Computed values

r²SCAN gives NaLaP2S6 (P-31c) a unit cell volume (20 atoms) of 525.0 Å³.
r²SCAN gives CoPdNi intermetallic (#44) a unit-cell volume of 73.54 Å³, a number of atoms in the cell of 6 and a volume per atom of 12.26 Å³.